We ran HSE06+BSE on palmierite-type Ba3Nb2O8 (+1% (0001) biaxial strain) and found that its lowest direct exciton binding energy is 1.214 eV, its E_opt (first bright exciton) is 5.074 eV and its 589 nm refractive index with excitonic contributions included is 1.986.
We ran HSE06+BSE on aluminum monosulfide (No. 63) (cell parameters taken from GaS) and found that its lowest direct exciton binding energy is 0.374 eV and its 589 nm refractive index with excitonic contributions included is 2.776.
We ran HSE06+BSE on SiHCl3 (No. 173) (at a pressure of 2 GPa) and found that its lowest direct exciton binding energy is 1.867 eV, its E_opt (first bright exciton) is 5.834 eV and its 589 nm refractive index with excitonic contributions included is 1.784.
We ran HSE06+BSE on SrSnZr2O6 (No. 146) (at a pressure of 4 GPa) and found that its lowest direct exciton binding energy is 0.453 eV, its E_opt (first bright exciton) is 3.611 eV and its 589 nm refractive index with excitonic contributions included is 2.359.
We ran HSE06+BSE on NaLiGeF6 (No. 149) and found that its lowest direct exciton binding energy is 3.220 eV, its E_opt (first bright exciton) is 6.368 eV and its 589 nm refractive index with excitonic contributions included is 1.451.
We ran G0W0+BSE on thallium hexafluoroarsenate (No. 166) (cell parameters taken from TlSbF6) and found that its lowest direct exciton binding energy is 2.906 eV, its E_opt (first bright exciton) is 7.153 eV and its 589 nm refractive index with excitonic contributions included is 1.513.
When RbK2InCl4 (No. 10) is calculated with HSE06+BSE, the lowest direct exciton binding energy is 1.070 eV, the E_opt (first bright exciton) is 3.344 eV and the 589 nm refractive index with excitonic contributions included is 1.982.
We ran HSE06+BSE on Li2O (Pnma) (-0.75% uniaxial strain along [001]) and found that its lowest direct exciton binding energy is 0.960 eV, its E_opt (first bright exciton) is 6.650 eV and its 589 nm refractive index with excitonic contributions included is 1.806. In the lab, unstrained Li2O (antifluorite (C1), Fm-3m) shows a refractive index of 1.644 (at 589 nm).
We ran HSE06+BSE on LiCa2AgBr6 (R3) (+4.5% uniaxial strain along [1-100]) and found that its lowest direct exciton binding energy is 0.835 eV, its E_opt (first bright exciton) is 3.801 eV and its 589 nm refractive index with excitonic contributions included is 2.005.
When calcium titanate (No. 161) is calculated with G0W0+BSE, the lowest direct exciton binding energy is 0.637 eV, the E_opt (first bright exciton) is 4.496 eV and the 589 nm refractive index with excitonic contributions included is 2.277. Experiment gives CaTiO3 (perovskite, orthorhombic, Pnma) a refractive index of 2.3 (single crystal, at 589 nm, mean refractive index).
We ran HSE06+BSE on K3Ca2F7 (I4/mmm) and found that its lowest direct exciton binding energy is 1.748 eV, its E_opt (first bright exciton) is 6.427 eV and its 589 nm refractive index with excitonic contributions included is 1.441.
We ran HSE06+BSE on KAlSiO4 (I-4) and found that its lowest direct exciton binding energy is 1.090 eV and its 589 nm refractive index with excitonic contributions included is 1.588. Experimentally, KAlSiO4 (kaliophilite) has a refractive index of 1.532 (at 589 nm, single tabulated index).
We ran HSE06+BSE on CaB2F8 (No. 164) (+1.6% (0001) biaxial strain) and found that its lowest direct exciton binding energy is 1.899 eV, its E_opt (first bright exciton) is 8.561 eV and its 589 nm refractive index with excitonic contributions included is 1.413. In the lab, unstrained CaB2F8 (Pbca) shows a refractive index of 1.36 (single crystal, at 589 nm, middle principal value).
When aluminum vanadate (No. 13) is calculated with HSE06+BSE, the lowest direct exciton binding energy is 0.440 eV and the E_opt (first bright exciton) is 2.405 eV.
We ran HSE06+BSE on Al4SiO8 (No. 12) and found that its lowest direct exciton binding energy is 0.656 eV and its 589 nm refractive index with excitonic contributions included is 1.738. Experimentally, Al4SiO8 (2:1 mullite, Pbam) has a refractive index of 1.66 (approximate average index).
When Ba2TiGeO6 (No. 225) (cell parameters taken from Sr2TiGeO6) is calculated with HSE06+BSE, the lowest direct exciton binding energy is 0.690 eV and the 589 nm refractive index with excitonic contributions included is 2.344.
We ran HSE06+BSE on InAsO4 (I-4) (on the lattice of InPO4) and found that its lowest direct exciton binding energy is 1.363 eV, its E_opt (first bright exciton) is 3.849 eV and its 589 nm refractive index with excitonic contributions included is 1.780.
When NaPbLaBr6 (No. 143) is calculated with G0W0+BSE (remark: doubtful), the lowest direct exciton binding energy is 0.581 eV and the 589 nm refractive index with excitonic contributions included is 2.279.
We ran HSE06+BSE on krypton (No. 194) and found that its lowest direct exciton binding energy is 2.009 eV, its E_opt (first bright exciton) is 6.639 eV and its 589 nm refractive index with excitonic contributions included is 1.452. In experiments on Kr (solid, Fm-3m), the exciton binding energy is 1.5 eV (Frenkel exciton ground state) and the refractive index is 1.367 (at 589 nm, 67 K).
When HZO (No. 115) ([001], [110] shear strain component = +1.5%) is calculated with HSE06+BSE, the lowest direct exciton binding energy is 0.443 eV, the E_opt (first bright exciton) is 5.627 eV and the 589 nm refractive index with excitonic contributions included is 2.307.
When TlPF6 (R-3m) is calculated with G0W0+BSE, the lowest direct exciton binding energy is 1.476 eV, the E_opt (first bright exciton) is 8.142 eV and the 589 nm refractive index with excitonic contributions included is 1.520.
When xenon (No. 229) is calculated with G0W0+BSE, the lowest direct exciton binding energy is 1.615 eV, the E_opt (first bright exciton) is 7.838 eV and the 589 nm refractive index with excitonic contributions included is 1.485. In experiments on Xe (solid, Fm-3m), the exciton binding energy is 1 eV (Γ(3/2) exciton series, VUV absorption exciton series) and the refractive index is 1.485 (at 589 nm, 80 K).
We ran G0W0+BSE on SrLi2O2 (No. 141) and found that its lowest direct exciton binding energy is 0.675 eV, its E_opt (first bright exciton) is 4.527 eV and its 589 nm refractive index with excitonic contributions included is 1.874.
When silver tetracyanoborate (No. 215) (uniaxial strain ∥ [111]: +2.25%) is calculated with HSE06+BSE, the lowest direct exciton binding energy is 1.871 eV, the E_opt (first bright exciton) is 4.284 eV and the 589 nm refractive index with excitonic contributions included is 1.677.
When zircon-type lutetium orthovanadate (No. 141) (uniaxial strain ∥ [001]: -1.2%) is calculated with HSE06+BSE (remark: doubtful), the lowest direct exciton binding energy is 1.042 eV and the 589 nm refractive index with excitonic contributions included is 2.195.
We ran HSE06+BSE on cesium bifluoride (No. 194) and found that its lowest direct exciton binding energy is 2.150 eV, its E_opt (first bright exciton) is 6.239 eV and its 589 nm refractive index with excitonic contributions included is 1.413.
We ran HSE06+BSE on BSF (No. 156) (cell parameters taken from BSeF) and found that its lowest direct exciton binding energy is 0.842 eV and its 589 nm refractive index with excitonic contributions included is 2.202.
When LuAlB2O6 (No. 148) is calculated with HSE06+BSE (remark: doubtful), the lowest direct exciton binding energy is 2.509 eV, the E_opt (first bright exciton) is 5.553 eV and the 589 nm refractive index with excitonic contributions included is 1.875.
We ran HSE06+BSE on rubidium lithium molybdate (No. 159) (cell parameters taken from RbLiCrO4) and found that its lowest direct exciton binding energy is 2.986 eV, its E_opt (first bright exciton) is 3.563 eV and its 589 nm refractive index with excitonic contributions included is 1.760.
We ran HSE06+BSE on NaLi2BN2 (No. 139) and found that its lowest direct exciton binding energy is 0.829 eV and its 589 nm refractive index with excitonic contributions included is 1.947.
We ran G0W0+BSE on B-tantalum pentoxide (+1% (100) biaxial strain) and found that its lowest direct exciton binding energy is 0.466 eV, its E_opt (first bright exciton) is 4.718 eV and its 589 nm refractive index with excitonic contributions included is 2.338. When unstrained Ta2O5 (phase not stated) is measured, the refractive index is 2.24 (single crystal, at 514.5 nm).
We ran HSE06+BSE on AlGaTa2O8 (Cm) and found that its lowest direct exciton binding energy is 1.367 eV, its E_opt (first bright exciton) is 4.885 eV and its 589 nm refractive index with excitonic contributions included is 1.993.